Calculated properties

When Zn2Hg2OF6 (space group Fd-3m) is calculated with HSE06, the electronic contribution to the dielectric constant is 3.12, the refractive index (RI) is 1.77, the birefringence Δn is 0.000, the reflectivity below the band gap is 0.077 and the electronic contribution to the polarizability is 14.0 Å³ per formula unit.

When mobile holes (h⁺) in Al2Y4O9 (space group P2_1/c) is calculated with HSE06 with spin–orbit coupling (remark: The holes are so heavy that they may hop rather than move in bands, which the calculation assumes), the largest ratio of power factor to scattering time at 300 K is 7.3 ×10¹⁰ W/(m K² s), the largest ratio of power factor to scattering time at 600 K is 8.1 ×10¹⁰ W/(m K² s) and the largest ratio of power factor to scattering time at 900 K is 7.8 ×10¹⁰ W/(m K² s).

When In3Ga2Bi5 (space group P4/mmm) is calculated with r2SCAN, the heat of formation is 0.15 eV/atom.

We ran HSE06 on a pair made of Si on the In site and S on the P site in InP and found that its (+2/+1) CTL above the VBM is 1.33 eV and its (+2/+1) CTL below the CBM is 0.02 eV.